Within r2SCAN meta-GGA, delafossite copper scandium oxide (space group #166) is found to have a dimensionless Fröhlich coupling strength for electrons of 1.30, a polaron binding energy E<sub>pol</sub> (electron) of 89 meV, an electron-polaron mass m<sub>pol</sub> of 0.95 m_0, a hole Fröhlich coupling constant of 2.21 and a hole polaron binding energy of 154 meV.
Ruddlesden–Popper Sr<sub>3</sub>Ti<sub>2</sub>O<sub>7</sub> (space group #139) was studied in r2SCAN meta-GGA, where its dimensionless Fröhlich coupling strength for electrons equals 2.48, its polaron binding energy E<sub>pol</sub> (electron) equals 200 meV, its electron-polaron mass m<sub>pol</sub> equals 1.6 m_0, its hole Fröhlich coupling constant equals 3.66 and its hole polaron binding energy equals 306 meV.
chalcopyrite zinc tin nitride was studied in r2SCAN meta-GGA, where its dimensionless Fröhlich coupling strength for electrons equals 0.154, its polaron binding energy E<sub>pol</sub> (electron) equals 11 meV, its electron-polaron mass m<sub>pol</sub> equals 0.060 m_0, its hole Fröhlich coupling constant equals 0.636, its hole polaron binding energy equals 47 meV and its polaronic hole mass equals 1.2 m_0.
Within r2SCAN+rVV10 and r2SCAN, C6H3Li2N3O7 (space group P21) is found to have a dimensionless Fröhlich coupling strength for electrons of 7.10, a hole Fröhlich coupling constant of 9.71 and a mean longitudinal optical phonon energy of 64 meV.
Ag2BeSiS4 (space group I-4) was studied in r2SCAN meta-GGA, where its dimensionless Fröhlich coupling strength for electrons equals 0.493, its polaron binding energy E<sub>pol</sub> (electron) equals 22 meV, its electron-polaron mass m<sub>pol</sub> equals 0.29 m_0, its hole Fröhlich coupling constant equals 0.971, its hole polaron binding energy equals 44 meV and its polaronic hole mass equals 1.2 m_0.
AgCuAl<sub>2</sub>S<sub>4</sub> (space group #121) was studied in r2SCAN meta-GGA, where its dimensionless Fröhlich coupling strength for electrons equals 0.404, its polaron binding energy E<sub>pol</sub> (electron) equals 21 meV, its electron-polaron mass m<sub>pol</sub> equals 0.27 m_0, its hole Fröhlich coupling constant equals 0.869, its hole polaron binding energy equals 44 meV and its polaronic hole mass equals 1.5 m_0.
disodium telluride (space group #225) was studied in r2SCAN+rVV10 and r2SCAN, where its dimensionless Fröhlich coupling strength for electrons equals 1.26, its polaron binding energy E<sub>pol</sub> (electron) equals 30 meV, its electron-polaron mass m<sub>pol</sub> equals 0.30 m_0, its hole Fröhlich coupling constant equals 3.58, its hole polaron binding energy equals 89 meV and its polaronic hole mass equals 4.8 m_0.
Within r2SCAN+rVV10 and r2SCAN, MgCdSe<sub>2</sub> (space group #156) is found to have a dimensionless Fröhlich coupling strength for electrons of 0.572, a polaron binding energy E<sub>pol</sub> (electron) of 18 meV, an electron-polaron mass m<sub>pol</sub> of 0.17 m_0, a hole Fröhlich coupling constant of 1.37, a hole polaron binding energy of 44 meV and a polaronic hole mass of 1.4 m_0.
Within r2SCAN+rVV10 and r2SCAN, WMo2Te6 (space group P3m1) is found to have a dimensionless Fröhlich coupling strength for electrons of 0.067, a polaron binding energy E<sub>pol</sub> (electron) of 2.0 meV, an electron-polaron mass m<sub>pol</sub> of 0.58 m_0 and a mean longitudinal optical phonon energy of 30 meV.
Within r2SCAN+rVV10 and r2SCAN, Ag<sub>2</sub>WSe<sub>4</sub> (space group #121) is found to have a dimensionless Fröhlich coupling strength for electrons of 0.260, a polaron binding energy E<sub>pol</sub> (electron) of 6.9 meV, an electron-polaron mass m<sub>pol</sub> of 1.4 m_0 and a mean longitudinal optical phonon energy of 27 meV.
Within r2SCAN meta-GGA, Y2BeO4 (space group Pnma) is found to have a dimensionless Fröhlich coupling strength for electrons of 2.23, a polaron binding energy E<sub>pol</sub> (electron) of 155 meV, an electron-polaron mass m<sub>pol</sub> of 0.84 m_0, a hole Fröhlich coupling constant of 4.93, a hole polaron binding energy of 362 meV and a mean longitudinal optical phonon energy of 67 meV.
Within r2SCAN meta-GGA, YSc3O6 (space group P21/m) is found to have a dimensionless Fröhlich coupling strength for electrons of 2.35, a polaron binding energy E<sub>pol</sub> (electron) of 194 meV, an electron-polaron mass m<sub>pol</sub> of 1.7 m_0, a hole Fröhlich coupling constant of 2.86, a hole polaron binding energy of 239 meV and a polaronic hole mass of 3.2 m_0.
Within r2SCAN+rVV10 and r2SCAN, Ag<sub>2</sub>In<sub>2</sub>Te<sub>3</sub>S (space group #5) is found to have a dimensionless Fröhlich coupling strength for electrons of 0.197, a polaron binding energy E<sub>pol</sub> (electron) of 4.2 meV, an electron-polaron mass m<sub>pol</sub> of 0.081 m_0, a hole Fröhlich coupling constant of 0.403, a hole polaron binding energy of 8.7 meV and a mean longitudinal optical phonon energy of 22 meV.
C<sub>8</sub>H<sub>7</sub>O<sub>9</sub>Tb (space group #2) was studied in r2SCAN+rVV10 and r2SCAN, where its dimensionless Fröhlich coupling strength for electrons equals 5.80, its hole Fröhlich coupling constant equals 6.21 and its mean longitudinal optical phonon energy equals 54 meV.
Within r2SCAN meta-GGA, Sr2CuGaO3S (space group P4/nmm) is found to have a dimensionless Fröhlich coupling strength for electrons of 1.32, a polaron binding energy E<sub>pol</sub> (electron) of 66 meV, an electron-polaron mass m<sub>pol</sub> of 0.39 m_0 and a mean longitudinal optical phonon energy of 49 meV.
Within r2SCAN meta-GGA, bismuth orthoniobate (space group #15) is found to have a dimensionless Fröhlich coupling strength for electrons of 3.03, a polaron binding energy E<sub>pol</sub> (electron) of 187 meV, a hole Fröhlich coupling constant of 2.28, a hole polaron binding energy of 140 meV, a polaronic hole mass of 1.4 m_0 and a mean longitudinal optical phonon energy of 60 meV.
Within r2SCAN+rVV10 and r2SCAN, Na<sub>2</sub>ZnSn<sub>2</sub>S<sub>6</sub> (space group #43) is found to have a dimensionless Fröhlich coupling strength for electrons of 1.26, a polaron binding energy E<sub>pol</sub> (electron) of 36 meV, an electron-polaron mass m<sub>pol</sub> of 0.38 m_0, a hole Fröhlich coupling constant of 3.58, a hole polaron binding energy of 105 meV and a mean longitudinal optical phonon energy of 28 meV.
Within r2SCAN meta-GGA, Ag<sub>3</sub>SiF<sub>7</sub> (space group #8) is found to have a dimensionless Fröhlich coupling strength for electrons of 4.66, a polaron binding energy E<sub>pol</sub> (electron) of 142 meV, an electron-polaron mass m<sub>pol</sub> of 2.0 m_0, a hole Fröhlich coupling constant of 14.8 and a mean longitudinal optical phonon energy of 28 meV.
Within r2SCAN meta-GGA, Zn<sub>2</sub>GeSe<sub>4</sub> (space group #82) is found to have a dimensionless Fröhlich coupling strength for electrons of 0.381, a polaron binding energy E<sub>pol</sub> (electron) of 10 meV, an electron-polaron mass m<sub>pol</sub> of 0.18 m_0, a hole Fröhlich coupling constant of 0.727, a hole polaron binding energy of 20 meV and a polaronic hole mass of 0.61 m_0.
CsUO<sub>3</sub>Cl (space group #11) was studied in r2SCAN meta-GGA, where its dimensionless Fröhlich coupling strength for electrons equals 29.7, its hole Fröhlich coupling constant equals 12.1 and its mean longitudinal optical phonon energy equals 36 meV.
Within r2SCAN meta-GGA, Ca<sub>4</sub>TiN<sub>4</sub> (space group #2) is found to have a dimensionless Fröhlich coupling strength for electrons of 1.27, a polaron binding energy E<sub>pol</sub> (electron) of 83 meV, an electron-polaron mass m<sub>pol</sub> of 0.72 m_0, a hole Fröhlich coupling constant of 2.38, a hole polaron binding energy of 159 meV and a polaronic hole mass of 3.3 m_0.
Within r2SCAN meta-GGA, BaCuScSe<sub>3</sub> (space group #63) is found to have a dimensionless Fröhlich coupling strength for electrons of 1.50, a polaron binding energy E<sub>pol</sub> (electron) of 40 meV, an electron-polaron mass m<sub>pol</sub> of 0.93 m_0, a hole Fröhlich coupling constant of 1.35, a hole polaron binding energy of 36 meV and a polaronic hole mass of 0.68 m_0.
Cu<sub>3</sub>NbTeSe<sub>3</sub> (space group #160) was studied in r2SCAN meta-GGA, where its dimensionless Fröhlich coupling strength for electrons equals 0.118, its polaron binding energy E<sub>pol</sub> (electron) equals 3.4 meV, its electron-polaron mass m<sub>pol</sub> equals 1.1 m_0, its hole Fröhlich coupling constant equals 0.087, its hole polaron binding energy equals 2.5 meV and its polaronic hole mass equals 0.63 m_0.
Within r2SCAN+rVV10 and r2SCAN, tricalcium dibismuthide (space group #164) is found to have a dimensionless Fröhlich coupling strength for electrons of 0.907, a polaron binding energy E<sub>pol</sub> (electron) of 19 meV, an electron-polaron mass m<sub>pol</sub> of 0.69 m_0, a hole Fröhlich coupling constant of 0.760, a hole polaron binding energy of 16 meV and a polaronic hole mass of 0.33 m_0.